GaNi2Ag (P4/mmm) was studied in r2SCAN, where its unit cell volume equals 51.21 Å³ and its number of atoms in the cell equals 4.
NbO2F (P2_1) was studied in r2SCAN+rVV10, where its unit cell volume (8 atoms) equals 115.5 Å³.
Within PET-OMat-S (machine-learned potential), Hf2W3Si10 (C2/m) is found to have a cell volume V (30 atoms) of 438.5 Å³.
Within r2SCAN, Al3B8 (Fmmm) is found to have a unit-cell volume of 389.8 Å³ and a number of atoms in the cell of 44.
GaScAlN3 (Imm2) was studied in LDA, where its unit cell volume (Z = 2) equals 113.9 Å³.
TlPbSeBr (R3m) was studied in rev-vdW-DF2, where its volume of the conventional unit cell (hexagonal axes) equals 393.3 Å³, its number of formula units Z equals 3 and its volume per atom equals 32.78 Å³.
Within PBE+U, cubic SrTiO3 (Pm-3m) is found to have a cell volume of 62.22 Å³ and a number of atoms in the cell of 5.
Ti3SiCN (P-3m1) was studied in r2SCAN, where its conventional cell volume equals 139.7 Å³, its number of atoms in the cell equals 12 and its volume per atom equals 11.64 Å³.
Within r2SCAN+rVV10, Rb2CsAs2Cl9 (P-3m1) is found to have a cell volume of 395.2 Å³ and a number of atoms in the cell of 14.
Within rev-vdW-DF2, Bi8Se3 (R-3m) is found to have a volume of the conventional unit cell (hexagonal axes, Z = 3) of 1071 Å³ and a volume per atom of 32.45 Å³.
Within HSE06, SnRb4P2 (R-3m) is found to have a unit cell volume (hexagonal axes, Z = 3) of 879.4 Å³.
Li3SeO4F (P-43m) was studied in WC, where its unit-cell volume (Z = 1) equals 101.3 Å³.
Within PBEsol, CaMgW4O10 (Amm2) is found to have a volume of the conventional unit cell (Z = 2) of 393.9 Å³ and a volume per atom of 12.31 Å³.
Within PBEsol, PdPt4FeAs (P4/mmm) is found to have a unit cell volume (Z = 1) of 106.9 Å³.
Within PET-MAD-S 1.6 (machine-learned potential), Sn2Rh (Fm-3m) is found to have a volume of the unit cell of 253.8 Å³, a number of formula units Z of 4 and a volume per atom of 21.15 Å³.
Within PBEsol, WVN2 (P-6m2) is found to have a volume of the conventional unit cell of 37.05 Å³ and a number of formula units Z of 1.
Co4MgCaS8 (F-43m) was studied in PET-OMat-S (machine-learned potential), where its unit cell volume equals 988.7 Å³ and its number of formula units Z equals 4.
MoTa4 (R-3m) was studied in SG4, where its unit cell volume (hexagonal axes, 15 atoms) equals 257.8 Å³ and its volume per atom equals 17.19 Å³.
MgSnN2 (P3m1) was studied in SevenNet-l3i5 (machine-learned potential), where its unit cell volume equals 58.02 Å³ and its number of atoms in the cell equals 4.
Within SevenNet-l3i5 (machine-learned potential), GaBiO2S (P4mm) is found to have a unit cell volume of 82.57 Å³, a number of formula units Z of 1 and a volume per atom of 16.51 Å³.
La2NiInC (P4/mmm) was studied in r2SCAN, where its cell volume equals 113.0 Å³ and its number of formula units Z equals 1.
WTa (P3m1) was studied in PET-OMAD-S (machine-learned potential), where its cell volume V (6 atoms) equals 102.8 Å³ and its volume per atom equals 17.14 Å³.
Within r2SCAN+rVV10, Li2GeTe2 (P-3m1) is found to have a unit cell volume (Z = 1) of 121.6 Å³.
CsCl-type FeTi was studied in WC, where its volume of the conventional unit cell (Z = 1) equals 24.94 Å³.
Cr3V5 (R32) was studied in PBEsol, where its unit cell volume (hexagonal axes) equals 298.7 Å³ and its number of atoms in the cell equals 24.
Within r2SCAN0, NiCa15O16 (Immm) is found to have a unit cell volume (Z = 2) of 853.1 Å³.
AlCuCo (F-43m) was studied in LDA, where its unit cell volume equals 158.4 Å³ and its number of formula units Z equals 4.
Within PET-OMat-S (machine-learned potential), C11b Cr2Al (I4/mmm) is found to have a volume of the unit cell (6 atoms) of 77.18 Å³.
TaTe2 (P6_3/mmc) was studied in r2SCAN+rVV10, where its unit-cell volume equals 162.5 Å³ and its number of formula units Z equals 2.
Y3Se2S2 (C2/m) was studied in r2SCAN, where its unit cell volume equals 357.2 Å³ and its number of atoms in the cell equals 14.
Within r2SCAN, YAuRu2O6 (Cm) is found to have a volume of the unit cell of 766.8 Å³ and a number of atoms in the cell of 60.
Within PBEsol, anti-Ruddlesden–Popper Ca4As2O (I4/mmm) is found to have a cell volume of 310.6 Å³ and a number of formula units Z of 2.